rhombohedral Li2MgMn3O8 in R-3m; GGA-PBE; conventional cell volume (hexagonal axes): 423.1 Å³; number of formula units Z: 3
tetragonal WSi2 in I4/mmm; r²SCAN; conventional cell volume (6 atoms): 80.40 Å³
hexagonal Ta6BeSn2 in P-62m; r²SCAN; conventional cell volume (Z = 1): 161.4 Å³
tetragonal Fe4B6O13 in I-42m; r2SCAN+U; conventional cell volume (46 atoms): 428.3 Å³
tetragonal ordered ScTiSb0.5As0.5 in I4mm; r²SCAN; conventional cell volume: 233.6 Å³; number of atoms in the cell: 12
orthorhombic Zr3CoRh2Cu3Si6 in F222; GGA-PBEsol; conventional cell volume: 851.7 Å³; number of atoms in the cell: 60; volume per atom: 14.19 Å³
cubic ScMoV4 in F-43m; HSE12; conventional cell volume (24 atoms): 355.2 Å³
KMnOF2 in I4/mcm; r²SCAN; conventional cell volume: 255.8 Å³; number of formula units Z: 4
Ba2AuN in Cmcm; MS-B86bl; conventional cell volume (Z = 4): 445.8 Å³; volume per atom: 27.86 Å³
BaLa2Co in P-3m1; HSE; conventional cell volume (Z = 1): 149.9 Å³
rhombohedral Sc8ZrN6 in R-3; r²SCAN; conventional cell volume (hexagonal axes, Z = 3): 639.9 Å³
Rb3Nb2AsSe11 in Cc; r2SCAN+D3; conventional cell volume: 1976 Å³; number of atoms in the cell: 68
FeCo3Ni3 in P63/m; r²SCAN; conventional cell volume (Z = 2): 150.1 Å³; volume per atom: 10.72 Å³
monoclinic CaVO2 in C2/m; r²SCAN; conventional cell volume (8 atoms): 92.91 Å³
trigonal ZrHf2S2Se4 in P-3m1; optB88-vdW; conventional cell volume (9 atoms): 222.0 Å³
Hf2AlC MAX phase in P63/mmc; AM05; conventional cell volume: 129.8 Å³; number of atoms in the cell: 8; volume per atom: 16.22 Å³
tetragonal NbNi2Zn in P4/mmm; r²SCAN; conventional cell volume: 51.24 Å³; number of atoms in the cell: 4
orthorhombic NbHf3O8 in C222; GGA-PBEsol; conventional cell volume (24 atoms): 325.5 Å³
Sc4Ru7Si2As4 in I4/mmm; r²SCAN; conventional cell volume (34 atoms): 524.6 Å³
tetragonal RbFeBr4 in P4/mmm; r²SCAN; conventional cell volume (6 atoms): 213.6 Å³
trigonal Au7Ag3Sn2Bi3 in P3m1; GGA-PBE; conventional cell volume: 357.0 Å³; number of atoms in the cell: 15
hexagonal Mn3Co2Ge3 in P63/mcm; MACE-MPA-0 (machine-learned potential); conventional cell volume (16 atoms): 205.4 Å³
NaTaN2 in P41212; r²SCAN; conventional cell volume (16 atoms): 253.4 Å³
SrHf5 in P2/m; GGA-PBEsol; conventional cell volume: 145.4 Å³; number of formula units Z: 1
monoclinic SrCd2PbTe4 in P2/m; SevenNet-l3i5 (machine-learned potential); conventional cell volume: 260.3 Å³; number of atoms in the cell: 8
K2CuFeCl6 in P4/m; r2SCAN+U+rVV10; conventional cell volume: 453.6 Å³; number of formula units Z: 2
rhombohedral Y8PtP3Se4 in R-3m; r²SCAN; conventional cell volume (hexagonal axes, 48 atoms): 1140 Å³
trigonal Zr2Ni4ZnAl in P-3m1; r²SCAN; conventional cell volume (8 atoms): 114.9 Å³; volume per atom: 14.37 Å³
tetragonal TaAs2 in P4/nmm; r2SCAN+SOC; conventional cell volume (6 atoms): 106.1 Å³
orthorhombic In2Al2GaP4As in Imm2; r2SCAN+D3(BJ); conventional cell volume: 451.3 Å³; number of formula units Z: 2
monoclinic Cu24Fe2O15 in C2; r2SCAN+U; conventional cell volume: 1084 Å³; number of atoms in the cell: 82
Cs2NbVS4 in P-6m2; r²SCAN; conventional cell volume (8 atoms): 176.2 Å³